Computed values

SrMgBiF (P4/nmm, #129), p-type conduction by r2SCAN + spin-orbit coupling (remark: The undoped crystal's own electrons and holes change the coefficient by 10 μV/K or more up to 10¹⁸ per cm³ at 900 K, and the second set's often at heavier doping and lower temperature too. Those values hang on the gap, and on giving electrons and holes the same relaxation time. r2SCAN usually makes a gap too narrow. HSE06 gives these bands a gap of 0.78 eV) => peak relaxation-time-normalized power factor at 300 K 11 ×10¹⁰ W/(m K² s), peak relaxation-time-normalized power factor at 600 K 27 ×10¹⁰ W/(m K² s), peak relaxation-time-normalized power factor at 900 K 44 ×10¹⁰ W/(m K² s)
ordered Ge0.125Si0.875 (P-43m, #215), p-type conduction by r2SCAN + spin-orbit coupling (remark: The undoped crystal's own electrons and holes change the coefficient by 10 μV/K or more up to 10¹⁸ per cm³ at 600 K and up to 10¹⁹ at 900 K, and the second set's often at heavier doping and lower temperature too. Those values hang on the gap, and on giving electrons and holes the same relaxation time. r2SCAN usually makes a gap too narrow. HSE06 gives these bands a gap of 0.94 eV) => peak relaxation-time-normalized power factor at 300 K 14 ×10¹⁰ W/(m K² s), peak relaxation-time-normalized power factor at 600 K 41 ×10¹⁰ W/(m K² s), peak relaxation-time-normalized power factor at 900 K 73 ×10¹⁰ W/(m K² s)